First-principles data

## CeY2Pb7 (space group Cmmm, no. 65)
r2SCAN meta-GGA results
occupation n_5d per Ce atom: 2.2
occupied Ce 5d band centre relative to E_F: -2.58 eV
occupation n_4f per Ce atom: 1.2
occupied Ce 4f band centre relative to E_F: -0.47 eV
occupation n_4d per Y atom: 2.1
occupied Y 4d band centre relative to E_F: -2.05 eV

## HgZn(AsO4)(OH) (space group Pnma)
r2SCAN meta-GGA results
occupation n_4s per As atom: 0.5
occupied As 4s band center relative to the valence band maximum: -8.68 eV
occupation n_4p per As atom: 1.2
occupied As 4p band center relative to the valence band maximum: -4.70 eV
occupation n_2p per O atom: 5.1
occupied O 2p band center relative to the valence band maximum: -2.86 eV

## C6H12ClCuNO5 (space group Cc, no. 9)
r²SCAN+rVV10 results
occupation n_2p per C atom: 2.5
occupied C 2p band center relative to the valence band maximum: -5.70 eV
occupation n_2p per O atom: 4.7
occupied O 2p band center relative to the valence band maximum: -4.22 eV
occupation n_3p per Cl atom: 5.6
occupied Cl 3p band center relative to the valence band maximum: -1.93 eV

## Ba3MgSi2 (space group Ibam)
r2SCAN meta-GGA results
occupation n_5p per Ba atom: 6.0
occupied Ba 5p band center relative to the valence band maximum: -13.94 eV
occupation n_3p per Si atom: 4.3
occupied Si 3p band center relative to the valence band maximum: -1.08 eV

## Sr2La2Mn4O11 (space group I4/mmm, no. 139)
r²SCAN+U results
occupation n_2p per O atom: 5.1
occupied O 2p band centre relative to E_F: -3.94 eV

## Sb4SiTe7 (space group P-3m1, no. 164)
r²SCAN+rVV10 results
occupation n_5p per Te atom: 4.2
occupied Te 5p band center relative to the valence band maximum: -3.12 eV

## NiVSe2 (space group P21/c, no. 14)
r²SCAN+rVV10 results
occupation n_3d per Ni atom: 8.8
occupied Ni 3d band center relative to the valence band maximum: -2.23 eV
occupation n_3d per V atom: 3.9
occupied V 3d band center relative to the valence band maximum: -2.15 eV
occupation n_4p per Se atom: 4.5
occupied Se 4p band center relative to the valence band maximum: -3.92 eV

## Au3InSn (space group Pmmn)
r2SCAN meta-GGA results
occupation n_5d per Au atom: 9.7
occupied Au 5d band centre relative to E_F: -4.83 eV
occupation n_5s per In atom: 1.3
occupied In 5s band centre relative to E_F: -5.70 eV
occupation n_5p per In atom: 2.1
occupied In 5p band centre relative to E_F: -4.05 eV

## Ni3Pt2Cu3 (space group Pmmm, no. 47)
r2SCAN meta-GGA results
occupation n_3d per Ni atom: 8.8
occupied Ni 3d band centre relative to E_F: -1.81 eV
occupation n_5d per Pt atom: 9.2
occupied Pt 5d band centre relative to E_F: -3.56 eV
occupation n_3d per Cu atom: 9.7
occupied Cu 3d band centre relative to E_F: -2.76 eV

## Ta4ZnAlC2 (space group P-6m2)
r2SCAN meta-GGA results
occupation n_5d per Ta atom: 4.0
occupied Ta 5d band centre relative to E_F: -3.51 eV
occupation n_3d per Zn atom: 9.9
occupied Zn 3d band centre relative to E_F: -7.00 eV
occupation n_3p per Al atom: 2.3
occupied Al 3p band centre relative to E_F: -3.61 eV

## Ca2La2CuTi3O12 (space group P4/mmm)
r²SCAN+U results
occupation n_3d per Ti atom: 1.9
occupied Ti 3d band center relative to the valence band maximum: -4.61 eV
occupation n_2p per O atom: 5.0
occupied O 2p band center relative to the valence band maximum: -3.56 eV

## Ti2RuGe2 (space group P4/mbm)
r2SCAN meta-GGA results
occupation n_4p per Ge atom: 3.0
occupied Ge 4p band centre relative to E_F: -3.87 eV

## Ta2Nb3Ru (space group Cmmm, no. 65)
r2SCAN meta-GGA results
occupation n_5d per Ta atom: 4.0
occupied Ta 5d band centre relative to E_F: -1.80 eV
occupation n_4d per Nb atom: 4.2
occupied Nb 4d band centre relative to E_F: -2.11 eV
occupation n_4d per Ru atom: 7.2
occupied Ru 4d band centre relative to E_F: -2.81 eV

## Cs2KNaSn4 (space group Cmcm)
r2SCAN meta-GGA results
occupation n_5p per Sn atom: 3.0
occupied Sn 5p band center relative to the valence band maximum: -1.40 eV

## MnPdPtGa (space group I-4m2, no. 119)
r2SCAN meta-GGA results
occupation n_4s per Ga atom: 1.2
occupied Ga 4s band centre relative to E_F: -7.53 eV
occupation n_4p per Ga atom: 2.5
occupied Ga 4p band centre relative to E_F: -4.24 eV

## Mg6Pd5Zn (space group Immm, no. 71)
r2SCAN meta-GGA results
occupation n_4d per Pd atom: 9.7
occupied Pd 4d band centre relative to E_F: -3.18 eV
occupation n_3d per Zn atom: 10
occupied Zn 3d band centre relative to E_F: -7.66 eV

## ordered Li2BaGe0.5Si0.5 (space group Pmm2, no. 25)
r2SCAN meta-GGA results
occupation n_5p per Ba atom: 6.0
occupied Ba 5p band centre relative to E_F: -14.24 eV
occupation n_4s per Ge atom: 1.6
occupied Ge 4s band centre relative to E_F: -7.59 eV
occupation n_4p per Ge atom: 4.4
occupied Ge 4p band centre relative to E_F: -1.31 eV

## La12Co6Si (space group Im-3, no. 204)
r2SCAN meta-GGA results
occupation n_5d per La atom: 2.3
occupied La 5d band centre relative to E_F: -1.56 eV
occupation n_4f per La atom: 0.2
occupied La 4f band centre relative to E_F: -1.20 eV
occupation n_3d per Co atom: 7.9
occupied Co 3d band centre relative to E_F: -1.72 eV

## Na4PbGe2Te6 (space group C2, no. 5)
r²SCAN+rVV10 results
occupation n_5s per Te atom: 1.8
occupied Te 5s band center relative to the valence band maximum: -10.41 eV
occupation n_5p per Te atom: 4.7
occupied Te 5p band center relative to the valence band maximum: -1.75 eV

## KNaLaNbO5 (space group P4/nmm, no. 129)
r2SCAN meta-GGA results
occupation n_3p per K atom: 6.0
occupied K 3p band center relative to the valence band maximum: -12.49 eV
occupation n_5d per La atom: 1.1
occupied La 5d band center relative to the valence band maximum: -2.28 eV
occupation n_4f per La atom: 0.2
occupied La 4f band center relative to the valence band maximum: -1.07 eV

## ThCd2Pb (space group P4/mmm, no. 123)
r2SCAN meta-GGA results
occupation n_6s per Pb atom: 1.6
occupied Pb 6s band centre relative to E_F: -8.78 eV
occupation n_6p per Pb atom: 3.0
occupied Pb 6p band centre relative to E_F: -2.41 eV

## La5Rh2Pd2 (space group Cmce, no. 64)
r2SCAN meta-GGA results
occupation n_4d per Pd atom: 9.2
occupied Pd 4d band centre relative to E_F: -3.39 eV

## Sc2S (space group Pnma, no. 62)
r2SCAN meta-GGA results
occupation n_3d per Sc atom: 2.0
occupied Sc 3d band centre relative to E_F: -1.72 eV
occupation n_3p per S atom: 4.7
occupied S 3p band centre relative to E_F: -5.44 eV

## BaPt2In2 (space group I4/mmm)
r2SCAN meta-GGA results
occupation n_5p per In atom: 2.2
occupied In 5p band centre relative to E_F: -2.98 eV

## Ca3InN3 (space group P21/c, no. 14)
r2SCAN meta-GGA results
occupation n_5s per In atom: 0.9
occupied In 5s band center relative to the valence band maximum: -5.78 eV
occupation n_5p per In atom: 1.4
occupied In 5p band center relative to the valence band maximum: -3.43 eV
occupation n_2p per N atom: 4.6
occupied N 2p band center relative to the valence band maximum: -1.19 eV

## TaRu6Ga5 (space group Cmmm, no. 65)
r2SCAN meta-GGA results
occupation n_4p per Ga atom: 2.1
occupied Ga 4p band centre relative to E_F: -3.85 eV

## C11H6Cl2FN (space group P-1, no. 2)
r²SCAN+rVV10 results
occupation n_2p per C atom: 2.7
occupied C 2p band center relative to the valence band maximum: -4.98 eV
occupation n_1s per H atom: 0.7
occupied H 1s band center relative to the valence band maximum: -5.87 eV
occupation n_2p per N atom: 3.6
occupied N 2p band center relative to the valence band maximum: -3.81 eV

## Ni3Sn2Se2 (space group R-3m, no. 166)
r2SCAN meta-GGA results
occupation n_3d per Ni atom: 8.9
occupied Ni 3d band centre relative to E_F: -1.99 eV
occupation n_5s per Sn atom: 1.7
occupied Sn 5s band centre relative to E_F: -7.29 eV
occupation n_5p per Sn atom: 2.4
occupied Sn 5p band centre relative to E_F: -3.78 eV

## C3H2CuN7 (space group P21/c, no. 14)
r²SCAN+rVV10 results
occupation n_3d per Cu atom: 9.7
occupied Cu 3d band center relative to the valence band maximum: -0.76 eV
occupation n_2p per C atom: 2.0
occupied C 2p band center relative to the valence band maximum: -6.42 eV
occupation n_2p per N atom: 3.1
occupied N 2p band center relative to the valence band maximum: -5.67 eV

## Ba9Bi3N2 (space group P-3m1, no. 164)
r²SCAN+rVV10 results
occupation n_5p per Ba atom: 6.0
occupied Ba 5p band centre relative to E_F: -14.70 eV
occupation n_6s per Bi atom: 1.8
occupied Bi 6s band centre relative to E_F: -10.93 eV
occupation n_6p per Bi atom: 4.7
occupied Bi 6p band centre relative to E_F: -2.48 eV

## Eu2SiO4(CO3) (space group P-1, no. 2)
r2SCAN meta-GGA results
occupation n_5d per Eu atom: 1.1
occupied Eu 5d band center relative to the valence band maximum: -3.43 eV
occupation n_4f per Eu atom: 6.2
occupied Eu 4f band center relative to the valence band maximum: -1.07 eV
occupation n_3p per Si atom: 0.9
occupied Si 3p band center relative to the valence band maximum: -4.08 eV

## monticellite (CaMgSiO4)
r2SCAN meta-GGA results
occupation n_3p per Si atom: 0.9
occupied Si 3p band center relative to the valence band maximum: -3.42 eV
occupation n_2p per O atom: 5.3
occupied O 2p band center relative to the valence band maximum: -1.84 eV